Computed values

We ran r2SCAN on Sc6As3P2Te (space group C2/m) and found that its permittivity at 633 nm (ε1) is 10 and its permittivity at 633 nm (ε2) is 11.

We ran r2SCAN on Ta5W2 (space group R-3m) and found that its permittivity at 633 nm (ε2) is 16.

When TaSe2S (space group Cmcm) is calculated with r²SCAN+rVV10, the permittivity at 633 nm (ε1) is 4.9 and the permittivity at 633 nm (ε2) is 7.5.

We ran r2SCAN on CaScIn2 (space group P4/mmm) and found that its permittivity at 633 nm (ε1) is 2.1 and its permittivity at 633 nm (ε2) is 21.

When Ti4VIr3 (space group Pmmm) is calculated with r2SCAN, the permittivity at 633 nm (ε1) is 2.6 and the permittivity at 633 nm (ε2) is 33.

When TiZn2Si (space group P4/mmm) is calculated with r2SCAN, the permittivity at 633 nm (ε1) is 10 and the permittivity at 633 nm (ε2) is 19.

We ran r2SCAN on CaMgAu2Ga (space group I-4m2) and found that its permittivity at 633 nm (ε1) is -19 and its permittivity at 633 nm (ε2) is 11.

We ran r2SCAN on W2Co21B6 (space group Fm-3m) and found that its permittivity at 633 nm (ε2) is 28.

We ran r2SCAN on CaCu2ZnGa (space group Imm2) and found that its permittivity at 633 nm (ε1) is -16 and its permittivity at 633 nm (ε2) is 15.

When Ca2Pt6B (space group Fm-3m) is calculated with r2SCAN, the permittivity at 633 nm (ε1) is -5.2 and the permittivity at 633 nm (ε2) is 30.

We ran r2SCAN on Pd6CuZn2 (space group Fmmm) and found that its permittivity at 633 nm (ε1) is -8.4 and its permittivity at 633 nm (ε2) is 16.

When SrRhGa3 (space group P6_3/mmc) is calculated with r2SCAN, the permittivity at 633 nm (ε1) is -7.2 and the permittivity at 633 nm (ε2) is 16.

We ran r2SCAN on LaRh12B6 (space group R-3m) and found that its permittivity at 633 nm (ε1) is -1.9 and its permittivity at 633 nm (ε2) is 25.

We ran r2SCAN on Sr5Al5Sn (space group P-6m2) and found that its permittivity at 633 nm (ε1) is 2.0 and its permittivity at 633 nm (ε2) is 22.

When Fe3Pt (space group R-3m) is calculated with r2SCAN, the permittivity at 633 nm (ε1) is -4.0 and the permittivity at 633 nm (ε2) is 19.

When BaRh4Sb12 (space group Im-3) is calculated with r²SCAN+rVV10, the permittivity at 633 nm (ε1) is 21 and the permittivity at 633 nm (ε2) is 29.